DFT results

KMoSe2 [P-1]; DFT (r2SCAN); density: 4.77 g/cm³; energy above competing phases: 152 meV/atom; cohesive energy: 3.68 eV/atom
AgS2 [Pa-3]; DFT (PBEsol); density: 5.03 g/cm³; states at Fermi level: 0.44 per eV per atom
La2CoAlO6 [P21/c]; r2SCAN+U; density: 6.97 g/cm³
Hg4FeSe5 [I-4]; DFT (r2SCAN); density: 7.43 g/cm³; cohesive energy: 2.16 eV/atom
Pa2PbC [P63/mmc]; DFT (r2SCAN); density: 13.12 g/cm³; cohesive energy: 6.19 eV/atom; states at Fermi level: 0.55 per eV per atom
Sr3YCrTc3O12 [P1]; r2SCAN+U; density: 6.14 g/cm³; energy above competing phases: 36 meV/atom
Rb2PtP2 [Cmcm]; DFT (PBE); density: 4.74 g/cm³; energy above competing phases: -105 meV/atom; cohesive energy: 3.35 eV/atom
beta-InCl [Cmcm]; DFT (PBE); density: 3.67 g/cm³; energy above competing phases: 27 meV/atom; cohesive energy: 2.71 eV/atom; vs experiment: InCl (P213): cohesive energy = 2.95 eV per atom; InCl (cubic, P213): density = 4.19 g/cm³ (298 K)
lithium hexafluorophosphate [R-3]; r2SCAN+rVV10; density: 2.43 g/cm³; cohesive energy: 4.27 eV/atom
manganese sulfide [P63/mmc]; DFT (r2SCAN); density: 4.25 g/cm³; energy above competing phases: 30 meV/atom; cohesive energy: 4.18 eV/atom; vs experiment: MnS (Fm-3m): cohesive energy = 773.7 kJ/mol (enthalpy of atomisation at 298 K); MnS (rock salt, Fm-3m): density = 4.0546 g/cm³ (298 K, X-ray density)
Li4TiS4 [I222], no spin; r2SCAN+rVV10; density: 1.93 g/cm³; cohesive energy: 4.12 eV/atom
cubic perovskite lithium barium fluoride, +2% uniaxial strain along [001]; DFT (PBEsol); density: 5.349 g/cm³; mean distance to the nearest neighbour: 2.141 Å; shortest distance from F to its first shell of neighbours: 1.968 Å; longest distance from F to its first shell of neighbours: 2.017 Å; mean transverse strain: -0.491 %; vs experiment: unstrained LiBaF3 (Pm-3m): density = 5.2 g/cm³
TlLaCd3Se5 [R3m]; r2SCAN+rVV10; density: 6.00 g/cm³; energy above competing phases: 18 meV/atom; cohesive energy: 3.48 eV/atom
TiSnS3 [P21/c]; r2SCAN+rVV10; density: 3.87 g/cm³; energy above competing phases: 26 meV/atom; cohesive energy: 4.61 eV/atom
GaAsP2O8 [C2]; DFT (r2SCAN); density: 3.88 g/cm³; energy above competing phases: 36 meV/atom; cohesive energy: 4.99 eV/atom
Ti2TaRu4Si [P4/mmm]; DFT (r2SCAN); density: 10.39 g/cm³; cohesive energy: 6.65 eV/atom; states at Fermi level: 0.45 per eV per atom